With PBEsol, we obtain for Mo3Mn3C in Fd-3m a formation energy of -0.12 eV/atom.
With r2SCAN+rVV10, we obtain for Y2SnCl8 in C2/m a formation energy of -2.24 eV/atom.
Calculations on CaNi2O4 in P2/c with r2SCAN+U yield a formation energy of -1.67 eV/atom.
With r2SCAN+D3(BJ)-ATM, we obtain for YScCu2O2S2 in P4mm a formation energy of -2.22 eV/atom.
With r2SCAN, we obtain for HfNiPt in P4/nmm a formation energy of -0.82 eV/atom.
With PET-MAD-S 1.6 (machine-learned potential), we obtain for V2Sn in I4/mmm a formation energy of -0.07 eV/atom.
With mBEEF, we obtain for Co3IrGeSi3 in R3 (remark: doubtful: it includes the strain energy of another functional's geometry) a formation energy of -0.45 eV/atom.
With r2SCAN+rVV10, we obtain for NaHoCl4 in P2/c a formation energy of -2.52 eV/atom.
Calculations on Al6PAs5 in C222 with OFR2 yield a formation energy of -0.56 eV/atom.
With r2SCAN, we obtain for CaZrCo4P4 in P4/mmm a formation energy of -0.89 eV/atom.
With r2SCAN, we obtain for Mg2Ru5B4 in Pbam a formation energy of -0.39 eV/atom.
Calculations on InGa14Bi in Amm2 with r2SCAN yield a formation energy of 0.13 eV/atom.
Calculations on Ti5MoCo4 in P4/mmm with r2SCAN yield a formation energy of -0.33 eV/atom.
Calculations on Zr4CN in I41md with r2SCAN yield a formation energy of -1.04 eV/atom.
With r2SCAN, we obtain for Eu2O2(SO4) in C2/c a formation energy of -2.57 eV/atom.
Calculations on LaCaPO in R-3m with r2SCAN yield a formation energy of -2.32 eV/atom.
Calculations on LuIr3B2 in P6/mmm with HSE06 yield a formation energy of -0.82 eV/atom.
Calculations on Ca4PuH10 in R-3m with r2SCAN yield a formation energy of -0.64 eV/atom.
With RPA@r2SCAN, we obtain for RuIr3 in Cmmm a formation energy of -0.04 eV/atom.
Calculations on Ca2MgMoO6 in P21/c with r2SCAN yield a formation energy of -2.89 eV/atom.
With r2SCAN+rVV10, we obtain for Sr2CuO2Cl2 in I4/mmm a formation energy of -2.46 eV/atom.
With r2SCAN, we obtain for K7AgCrV8Te7O48 in P3 a formation energy of -1.81 eV/atom.
Calculations on Bi2Pd2O7 in Fd-3m with r2SCAN yield a formation energy of -0.87 eV/atom.
With r2SCAN+rVV10, we obtain for HgCd2Se2S in Cmc21 a formation energy of -0.56 eV/atom.
Calculations on Sc2Te3 in R-3c with r2SCAN+rVV10 yield a formation energy of -1.41 eV/atom.
With r2SCAN, we obtain for Ti6Sn2C in Fm-3m a formation energy of -0.52 eV/atom.
Calculations on VPd3Pt4 in C2/m with r2SCAN yield a formation energy of -0.29 eV/atom.
With PBEsol, we obtain for CsRbTe2 in Pmc21 a formation energy of -0.84 eV/atom.
With PBEsol, we obtain for BaMgGa4 in P6/mmm a formation energy of -0.36 eV/atom.
With r2SCAN, we obtain for Mg4Pd5Cu in P4/mmm a formation energy of -0.61 eV/atom.
Calculations on YScTl2S4 in P2/m with PBEsol yield a formation energy of -1.45 eV/atom.
With r2SCAN, we obtain for AgAlSiO4 in R3c a formation energy of -2.47 eV/atom.